Calculated properties

With SevenNet-l3i5 (machine-learned potential), we obtain for Na<sub>3</sub>SbS<sub>4</sub> (space group I-43m) a unit cell volume of 377.0 Å³, a number of atoms in the cell of 16 and a volume per atom of 23.56 Å³.
Calculations on In2Al4N3Sb3 (space group P3m1) with N12 yield a unit cell volume (Z = 1) of 219.2 Å³.
Calculations on ordered In<sub>1.5</sub>Ga<sub>0.5</sub>O<sub>3</sub> (space group R3) with MACE-MPA-0 (machine-learned potential) yield a unit cell volume (hexagonal axes, 30 atoms) of 370.1 Å³.
With r2SCAN, we obtain for the Zr-Pt compound ZrPt (space group Cmcm) a unit cell volume (Z = 4) of 153.1 Å³.
Calculations on Y<sub>10</sub>C<sub>4</sub>I<sub>11</sub> (space group C2/m) with r²SCAN+rVV10 yield a unit cell volume of 1419 Å³ and a number of atoms in the cell of 50.
Calculations on Cu2BiInSe4 (space group I-42m) with MS2 yield a unit cell volume of 413.6 Å³ and a number of atoms in the cell of 16.
Calculations on tetragonal RuSrO<sub>3</sub> (space group I4/mcm) with SevenNet-0 (machine-learned potential) yield a unit cell volume of 250.9 Å³, a number of atoms in the cell of 20 and a volume per atom of 12.55 Å³.
Calculations on Sr<sub>3</sub>RuSb<sub>3</sub> (strontium ruthenium antimonide) (space group C2/m) with r2SCAN yield a unit cell volume (Z = 12) of 2832 Å³.